First-principles data

We ran r2SCAN and HSE06 on NiPt(CN)6 [Fm-3m, No. 225] and found that its ion-clamped dielectric constant is 2.41, its lattice contribution to the static dielectric constant is 0.25, its refractive index n is 1.55, its birefringence magnitude is 0.000, its normal-incidence reflectivity from ε∞ is 0.047 and its electronic dipole polarizability is 21.5 Å³ per formula unit.
When Ag2In2SiSe6 [Cc, No. 9] is calculated with r2SCAN and r2SCAN+rVV10, the ion-clamped dielectric constant is 7.28, the lattice contribution to the static dielectric constant is 3.81, the refractive index n is 2.70, the birefringence magnitude is 0.107, the normal-incidence reflectivity from ε∞ is 0.211 and the electronic dipole polarizability is 45.6 Å³ per formula unit.
When Rb3TlCl6 [P21/c, No. 14] is calculated with r2SCAN and r2SCAN+rVV10, the ion-clamped dielectric constant is 2.85, the lattice contribution to the static dielectric constant is 4.12, the refractive index n is 1.69, the birefringence magnitude is 0.019, the normal-incidence reflectivity from ε∞ is 0.066 and the electronic dipole polarizability is 27.9 Å³ per formula unit.
When Pb3Zn3WO6(PO4)2 [P321] is calculated with r2SCANh, the ion-clamped dielectric constant is 3.84, the frequency of the lowest Γ-point optical mode is 30 cm^-1 and the highest phonon frequency at Γ with the non-analytical term correction is 1126 cm^-1.
When ThHfO4 [C2/c] is calculated with r2SCAN, the ion-clamped dielectric constant is 4.43, the frequency of the lowest Γ-point optical mode is 104 cm^-1 and the highest phonon frequency at Γ with the non-analytical term correction is 700 cm^-1.
We ran HSE06 on BaSrSiO4 [P212121, No. 19] and found that its ion-clamped dielectric constant is 3.14, its refractive index n is 1.77, its birefringence magnitude is 0.028, its normal-incidence reflectivity from ε∞ is 0.078 and its electronic dipole polarizability is 10.3 Å³ per formula unit.
We ran HSE06 on La2AgCuO2Te2 [P-4m2, No. 115] and found that its ion-clamped dielectric constant is 7.10, its refractive index n is 2.66, its birefringence magnitude is 0.121, its normal-incidence reflectivity from ε∞ is 0.206 and its electronic dipole polarizability is 27.5 Å³ per formula unit.
We ran HSE06 on Al3O3N [Pnma, No. 62] and found that its ion-clamped dielectric constant is 3.35, its refractive index n is 1.83, its birefringence magnitude is 0.009, its normal-incidence reflectivity from ε∞ is 0.086 and its electronic dipole polarizability is 6.66 Å³ per formula unit.
When Ag2ScInO4 [P-3m1, No. 164] is calculated with HSE06, the ion-clamped dielectric constant is 4.70, the refractive index n is 2.17, the birefringence magnitude is 0.069, the normal-incidence reflectivity from ε∞ is 0.136 and the electronic dipole polarizability is 15.0 Å³ per formula unit.
When MnPdO4 [C2/m] is calculated with r2SCAN+U+rVV10 and HSE06, the ion-clamped dielectric constant is 7.50, the lattice contribution to the static dielectric constant is 5.81, the refractive index n is 2.74, the birefringence magnitude is 1.318, the normal-incidence reflectivity from ε∞ is 0.216 and the electronic dipole polarizability is 10.7 Å³ per formula unit.
We ran r2SCAN and HSE06 on Cu4ZnFeGe2S8 [Amm2, No. 38] and found that its ion-clamped dielectric constant is 6.94, its lattice contribution to the static dielectric constant is 1.87, its refractive index n is 2.63, its birefringence magnitude is 0.077, its normal-incidence reflectivity from ε∞ is 0.202 and its electronic dipole polarizability is 46.8 Å³ per formula unit.
When β-K2Te2 is calculated with HSE06, the ion-clamped dielectric constant is 4.27, the refractive index n is 2.07, the birefringence magnitude is 0.451, the normal-incidence reflectivity from ε∞ is 0.121 and the electronic dipole polarizability is 20.2 Å³ per formula unit.
We ran r2SCAN and HSE06 on AgPdRhF6 [P42nm, No. 102] (remark: has imaginary modes) and found that its ion-clamped dielectric constant is 3.37, its refractive index n is 1.84, its birefringence magnitude is 0.035, its normal-incidence reflectivity from ε∞ is 0.087, its electronic dipole polarizability is 13.4 Å³ per formula unit and its highest polar LO phonon frequency is 537 cm^-1.
We ran HSE06 on CuInMo2O8 [C2/c] and found that its ion-clamped dielectric constant is 7.17, its refractive index n is 2.68, its birefringence magnitude is 0.470, its normal-incidence reflectivity from ε∞ is 0.208 and its electronic dipole polarizability is 22.0 Å³ per formula unit.
We ran r2SCAN on BaGe2O5 [Cmce, No. 64] and found that its ion-clamped dielectric constant is 3.77, its lattice contribution to the static dielectric constant is 9.69, its refractive index n is 1.94, its birefringence magnitude is 0.088, its normal-incidence reflectivity from ε∞ is 0.102 and its electronic dipole polarizability is 11.3 Å³ per formula unit.
When Ca2ZrSe4 [Pbam] is calculated with r2SCAN and r2SCAN+rVV10, the ion-clamped dielectric constant is 7.14, the lattice contribution to the static dielectric constant is 47.9, the refractive index n is 2.67, the birefringence magnitude is 0.284, the normal-incidence reflectivity from ε∞ is 0.207 and the electronic dipole polarizability is 28.9 Å³ per formula unit.